Calculated properties

| compound | space group | case | theory | result |
|---|---|---|---|---|
| Ga₂₇As₂₆N | P1 | - | r2SCAN | mean atoms-in-molecules (AIM) basin volume for Ga 16.3 Å^3; mean atoms-in-molecules (AIM) basin volume for As 28.5 Å^3; mean atoms-in-molecules (AIM) basin volume for N 16.2 Å^3 |
| Sc₇GeS₅ | Cmcm | - | r2SCAN | electric field gradient (EFG) V_zz at germanium nuclei 6.39 ×10²¹ V/m²; quadrupole asymmetry parameter for germanium 0.92; Ge quadrupolar coupling magnitude 30.3 MHz; highest-frequency Ge NQR line 4.69 MHz |
| VP5O15 | P21/m | - | r2SCAN+rVV10 | vanadium 3d occupation number per atom 2.9; occupied V 3d band centre relative to E_F -4.04 eV; phosphorus 3p occupation number per atom 1.0; occupied P 3p band centre relative to E_F -6.48 eV; oxygen 2p occupation number per atom 4.8; occupied O 2p band centre relative to E_F -4.09 eV |
| Cu₂ZnGe₀.₂₅Sn₀.₇₅S₄ | I4̄2m | random mixed crystal | HSE06 | band gap to the lowest conduction band at (0.5, 0.5, 0) on the Brillouin zone boundary 1.63 eV |
| Mn₆Fe₂Co | P2₁/m | - | r2SCAN | E_surf for the lowest-energy termination of the most easily formed face 1.84 J/m2; work function Φ for the most stable facet and termination 4.02 eV |
| LuCu₅ | F4̄3m | - | r2SCAN | minimum optical phonon frequency ω_min at the Γ point (imaginary modes negative) 103.2 1/cm |
| K₂Zn₂Be₂Si₃O₁₁ | Imma | - | r2SCAN | Fröhlich coupling constant α for electrons 2.70; conduction-band polaron binding energy 171 meV; polaronic electron mass 0.93 mₑ; averaged LO-phonon energy E_LO 61 meV |
| Y₂MoO₃(SeO₃)₃ | P1̄ | - | r2SCAN shifted to the HSE06 gap | direct absorption edge (α = 1 μm⁻¹) 4.25 eV; calculated absorption onset energy minus bandgap 0.06 eV; direct absorption edge (α = 10 μm⁻¹) 4.42 eV; α_direct at λ = 589 nm 0.00 per μm; maximum theoretical PV efficiency for a 0.5-micrometer-thick absorber (direct absorption only) 0.0 % |
| InGa₂Te₄ | I4̄2m | - | r2SCAN+rVV10 | real part of the dielectric function at 633 nm 10; imaginary permittivity ε″ at 633 nm 1.9 |
| VO(AsO₄) | Pnma | (101) face | r2SCAN | surface energy γ 0.55 J/m2 |
| TlSe-type TlInS₂ | - | - | r2SCAN+rVV10 | thallium 6s occupation number per atom 1.8; occupied Tl 6s band centre relative to the VBM -4.44 eV; thallium 6p occupation number per atom 0.9; indium 5s occupation number per atom 0.9; occupied In 5s band centre relative to the VBM -6.42 eV; indium 5p occupation number per atom 1.5 |
| CsIBr₄ | C2/c | - | r2SCAN+rVV10 | m_e* at 2° from the (100) plane normal 1.4 mₑ; m_e* along b 3.6 mₑ; m_e* at 2° from c 9.7 mₑ |